formula & space group & theory & result \\
\hline
tetragonal SrFeN & No. 129 & PBEsol & unit cell volume (6 atoms) 98.98 Å³; volume per atom 16.50 Å³ \\
AgLaCoAl2 & P4/mmm & r2SCAN & unit cell volume (Z = 1) 101.1 Å³ \\
alpha-Ce3Al & - & vdW-DF3-opt2 & unit-cell volume (8 atoms) 199.2 Å³ \\
orthorhombic BaSn & No. 19 & PBE & unit cell volume 628.8 Å³; number of formula units Z 8; volume per atom 39.30 Å³ \\